Computed values

[r²SCAN+rVV10] tetragonal Cs3Cd2Br2Cl5 (I4/mmm): cell volume per atom = 31.9 Å³ per atom
[PBEsol] orthorhombic Cs2CaClI3 (Immm): cell volume per atom = 44.5 Å³ per atom
[HSE06] cubic NaBaLaWO6 (F-43m): cell volume per atom = 15.6 Å³ per atom
[r2SCAN] orthorhombic TiW (Pmmn): cell volume per atom = 16.3 Å³ per atom